compound	space group	case	functional	remark	result
Pb₂CdO₂Cl₂	C2/m, monoclinic	temp. 300 K	r²SCAN+rVV10	-	median group velocity of heat-carrying phonons along the direction of highest thermal conductivity 1.3 km s⁻¹; median lifetime of phonons carrying heat along the best-conducting direction 9.7 ps
MoNF₃	P1̄, triclinic	-	r²SCAN+rVV10	-	shear modulus μ 12.8 GPa; Young's modulus 31.8 GPa; Poisson's ratio σ 0.24; ρ 3.76 g/cm^3; incompressibility K 15.4 GPa; universal anisotropy factor AU 2.9
GaAl(BO₃)₂	P2/c, monoclinic	-	r²SCAN	-	theoretical energy gap 5.8 eV
Cd₂Zn₃S₂Te₃	R3m, rhombohedral	-	N12	-	theoretical minimum direct band gap 0.264 eV
MgBeS2	I-42d	at 300 K	r²SCAN	-	κL along a 26 W/(m K); lattice thermal conductivity along [010] 26 W/(m K); c-axis lattice thermal conductivity 22 W/(m K)
Li₂CdSnTe₄	I4̄2m, tetragonal	neutral vacant Cd site	r²SCAN+rVV10	-	vacancy-induced change in total magnetic moment 0.00 μB
Sr₂MnO₂Cl₂	I4/mmm, tetragonal	-1.6% strain applied along the [001] axis	PET-OMat-S (machine-learned potential)	-	V/N 19 Å³ per atom
Ge₇Si₂₅	P1, triclinic	-	r²SCAN	-	K0 92 GPa
LiAgTcCl₆	P3̄1c, trigonal	-	HSE	-	theoretical energy gap 2.6 eV
Rb₂Mg₅As₄	Cmcm, orthorhombic	Cu-for-Mg substitution, 8g position, fractional coordinates 0.14, 0.37, 0.25, growth environment where the defect forms most readily	r²SCAN+rVV10 with HSE06 band edges	further charges may be stable	ΔHf (EF = E_VBM + Eg/2) 0.66 eV
Bi₄MgO₉	P2/c, monoclinic	(111̄)-oriented surface	r²SCAN	-	specific surface energy 0.5 J m-2
Na₂PdO₃	C2/m, monoclinic	-	HSE	-	theoretical minimum direct band gap 2.834 eV